When BaHoIO6 (space group P312) is calculated with r2SCAN (remark: 4f levels left out), the energy above hull (E_hull) is 0.0 meV/atom, the crystal density is 5.78 g/cm^3 and the formation energy with SOC is -2.079 eV/atom.
When RbKSn2Sb2 (space group P3m1) is calculated with r²SCAN+rVV10, the energy above hull (E_hull) is 0.0 meV/atom, the atomization energy per atom is 2.81 eV/atom, the crystal density is 4.52 g/cm^3 and the formation energy with SOC is -0.429 eV/atom.
When Cs2FeMoS4 (space group Fddd) is calculated with r²SCAN+rVV10, the energy above hull (E_hull) is 15 meV/atom, the atomization energy per atom is 4.21 eV/atom and the crystal density is 3.85 g/cm^3.
When KHgI3 (space group Pna21) is calculated with r²SCAN+rVV10, the energy above hull (E_hull) is 1 meV/atom, the atomization energy per atom is 2.08 eV/atom, the crystal density is 5.08 g/cm^3 and the formation energy with SOC is -0.875 eV/atom.